Computed values

Q: What does PET-OMAD-S (machine-learned potential) give for rock-salt ScN?
A: The cell volume is 89.09 Å³, the number of formula units Z is 4 and the volume per atom is 11.14 Å³.

Q: What does r2SCAN+rVV10 give for monoclinic CePbNa2Se4 (space group P2/m)?
A: The cell volume is 215.0 Å³, the number of formula units Z is 1 and the volume per atom is 26.87 Å³.